According to r2SCAN+U, triclinic V4Mo2O13 (No. 1) has a VBM offset between the two spin channels of 2.43 eV and a conduction band edge splitting ΔEc between spin channels of 0.27 eV.
According to GW (G₀W₀@PBE), rhombohedral Na2MgHgF6 (No. 146) (+0.5% uniaxial strain along [1-100]) has a calculated energy band gap of 6.03 eV.
According to r²SCAN, NbVW6 (Cmmm) has a modulus of rigidity of 128 GPa, a Young's modulus of elasticity of 334 GPa, a Poisson ratio of 0.31, a calculated density of 16.4 g/cm^3, a bulk modulus of 286 GPa and a universal anisotropy index A^U of 0.11.
According to HSE06, tetragonal K4AuO4 (No. 87) has a calculated energy band gap of 1.00 eV.